Simulation summary

Calculations on Sr3Ag2 (P4/mbm, #127) with r2SCAN yield an energy above hull of 9 meV/atom, a cohesive energy of 2.45 eV/atom, a states at Fermi level of 0.78 per eV per atom, an unenhanced Sommerfeld coefficient of 9.20 mJ/(mol K²) and a density of 4.58 g/cm³.
With r2SCAN, we obtain for Sc3Rh7P4 (C2/m, #12) an energy above hull of 0.0 meV/atom, a cohesive energy of 5.70 eV/atom, a states at Fermi level of 0.54 per eV per atom, an unenhanced Sommerfeld coefficient of 17.8 mJ/(mol K²) and a density of 7.93 g/cm³.
Calculations on BaMgAg2Au (Imm2, #44) with r2SCAN yield an energy above hull of 61 meV/atom, a cohesive energy of 2.96 eV/atom, a states at Fermi level of 0.48 per eV per atom, an unenhanced Sommerfeld coefficient of 5.60 mJ/(mol K²), a density of 7.66 g/cm³ and a formation energy with spin-orbit coupling of -0.376 eV/atom.
With r2SCAN, we obtain for Sc6Ru5Zn (Immm, #71) an energy above hull of 0.0 meV/atom, a cohesive energy of 5.35 eV/atom, a states at Fermi level of 0.49 per eV per atom, an unenhanced Sommerfeld coefficient of 13.8 mJ/(mol K²) and a density of 7.03 g/cm³.
Calculations on FeCuGe4 (I4/mcm) with r2SCAN yield an energy above hull of 195 meV/atom, a cohesive energy of 3.83 eV/atom, a states at Fermi level of 0.38 per eV per atom, an unenhanced Sommerfeld coefficient of 5.34 mJ/(mol K²) and a density of 7.65 g/cm³.
With r2SCAN, we obtain for Mg14MnBi (P-6m2, #187) an energy above hull of 57 meV/atom, a cohesive energy of 1.84 eV/atom, a states at Fermi level of 0.42 per eV per atom, an unenhanced Sommerfeld coefficient of 15.8 mJ/(mol K²), a density of 2.80 g/cm³ and a formation energy with spin-orbit coupling of 0.011 eV/atom.
With r2SCAN, we obtain for La2RuPt3P4 (P-4m2, #115) an energy above hull of 108 meV/atom, a cohesive energy of 5.58 eV/atom, a states at Fermi level of 0.30 per eV per atom, an unenhanced Sommerfeld coefficient of 7.0 mJ/(mol K²), a density of 10.23 g/cm³ and a formation energy with spin-orbit coupling of -1.096 eV/atom.
Calculations on Zr4CP2N (P-3m1, #164) with r2SCAN yield an energy above hull of 96 meV/atom, a cohesive energy of 6.69 eV/atom, a states at Fermi level of 0.38 per eV per atom, an unenhanced Sommerfeld coefficient of 7.12 mJ/(mol K²) and a density of 6.06 g/cm³.